optB88-vdW run on Ba3GaO [Pm-3m, no. 221] finished: DOS near EF (about ±0.2 eV) = 0.956 states/eV per atom